First-principles data

crystal; symmetry; system; functional; remark; result; expt.
BiSb; No. 44; -; r2SCAN+rVV10; -; "permittivity at 633 nm (ε1) -17; permittivity at 633 nm (ε2) 49"; -
defect chalcopyrite Al2HgSe4; -; -; r2SCAN; -; "rms displacement at 298 K (Hg, c) 0.154 Å; rms displacement at 298 K (Hg, perpendicular to c) 0.138 Å; rms displacement at 298 K (Al, c) 0.102 Å; rms displacement at 298 K (Al, perpendicular to c) 0.107 Å; rms displacement at 298 K (Se, c) 0.109 Å; rms displacement at 298 K (Se, perpendicular to c) 0.108 Å"; -
Mo2B3; No. 44; -; MS0; -; volume 9.6 Å³/atom; -
WHfO5; No. 14; -; r2SCAN+rVV10; -; net magnetic moment 0.00 μB/atom; -
Y2Ti3O9; Pnma; -; r2SCAN; -; "mean Bader basin volume (Y) 11.9 Å³; mean Bader basin volume (Ti) 6.8 Å³; mean Bader basin volume (O) 13.2 Å³"; -
Be2Cd2SeTe3; No. 156; -; SevenNet-l3i5 (machine-learned potential); -; bulk modulus 41 GPa; -
FeF3; No. 191; -; r2SCAN; -; "largest atomic moment 4.01 μB; magnetisation 0.00 T; lead of parallel spins over the best other order -168 meV per magnetic atom"; "ordered moment = 4.07 μB (hexagonal tungsten bronze, for Fe, neutron diffraction); FeF3 (R-3c): saturation magnetisation = 0.004 T (300 K)"
AuCo2Hf2; No. 127; -; r2SCAN; -; density of states within about 0.2 eV of the Fermi level 0.899 states/eV per atom; -
Sr3BO3P; No. 194; F-for-O substitution (F_O), in the growth that favours it most; r2SCAN with HSE06 band edges; -; "formation energy with Fermi level at valence band top (charge +1) -0.05 eV; formation energy with Fermi level at valence band top (charge -1) 4.79 eV"; -
LaYAu2Si2; P-3m1; -; r2SCAN; -; "shear modulus 51.4 GPa; Young's modulus 132 GPa; Poisson ratio 0.28; density 8.54 g/cm³; hydrostatic bulk modulus 96.3 GPa; universal anisotropy index 0.46"; -
AlGaHf; No. 129; -; PBEsol; -; "elastic constant C33 246.1 GPa; elastic constant C44 27.18 GPa; Drude plasma energy (mean over directions) 4.045 eV; Drude plasma energy (along c) 4.446 eV; resistivity times mean free path, ρλ (mean over directions) 16.06 10⁻¹⁶ Ω m²; resistivity times mean free path, ρλ (in the basal plane) 17.79 10⁻¹⁶ Ω m²"; -
Zr2Cu3Al; P63/mmc; -; r2SCAN; -; "permittivity at 633 nm (ε1) -5.8; permittivity at 633 nm (ε2) 20"; -
CuNi3Y4(001) slab; No. 25; Y-terminated, with Cu beneath and, on the other side, Y-terminated, with Ni beneath; r2SCAN; -; "mean surface energy 0.95 J/m²; mean tensile surface stress averaged over directions 1.0 N/m"; -
C9H11N3O2S; No. 9; -; r2SCAN+rVV10; -; "mean Bader basin volume (C) 9.2 Å³; mean Bader basin volume (H) 4.8 Å³; mean Bader basin volume (O) 15.9 Å³; mean Bader basin volume (N) 12.4 Å³; mean Bader basin volume (S) 31.7 Å³"; -
HfNbCAl; No. 186; -; PBEsol; -; "lowest optical phonon at the zone centre (negative if imaginary) 65.15 cm⁻¹; resistivity from phonons at 300 K (in the basal plane) 17.63 μΩ cm; resistivity from phonons at 300 K (along c) 18.22 μΩ cm; electron-phonon coupling constant λ 0.199; electrons' mean free path at 300 K 12.62 nm"; -
IrRhMg2O6; No. 146; at 300 K; r2SCAN; -; "lattice thermal conductivity 11 W/(m K); isotopically pure lattice thermal conductivity 12 W/(m K); lattice thermal conductivity in 100 nm grains 6.5 W/(m K); lattice thermal diffusivity 3.8 mm²/s; isochoric heat capacity 2.99 MJ/(m³ K); heat capacity weighted anharmonic linewidth percent of frequency 1.3"; -
LiCaSi2; Pnma; -; r2SCAN; metallic, and in good metals electrons carry most of the heat; "bulk over shear modulus 1.32; longitudinal sound speed 6.92 km/s; transverse sound speed 4.25 km/s; mean sound speed 4.69 km/s; Debye temperature 514 K; minimum lattice thermal conductivity 1.2 W/(m K)"; -
IrNiSbO6; No. 102; -; r2SCAN+U; -; formation energy -1.30 eV/atom; -
Zn5CdSSe5; No. 156; -1.6% uniaxial strain along [11-20]; MACE-MPA-0 (machine-learned potential); -; volume 24.0 Å³/atom; -
C17H14S; No. 2; -; HSE06; -; calculated band gap 4.00 eV; -
Ga2MgGeP4; No. 7; -; the study of doping limits (r2SCAN, against HSE06's band edges); -; "n-type doping limit below the conduction-band bottom 0.51 eV; p-type doping limit above the valence-band top 0.70 eV; lower doping limit 0.51 eV"; -
PdRh3La6; No. 11; -; r2SCAN; -; "mean Bader basin volume (La) 26.8 Å³; mean Bader basin volume (Rh) 32.4 Å³; mean Bader basin volume (Pd) 33.8 Å³"; -
Ag2KPO4; No. 121; -; HSE06+BSE; -; "binding energy of the lowest direct exciton 0.705 eV; refractive index at 589 nm with excitons 1.891"; -
HoTl(100) (Pm-3m) contact to LiF(100) (Fm-3m); -; -; r2SCAN+rVV10 with HSE06 band edges; "this method failed a lab check: a barrier's change between two metals on one substrate; 4f levels left out"; "electron barrier 3.77 eV; hole barrier 8.07 eV"; -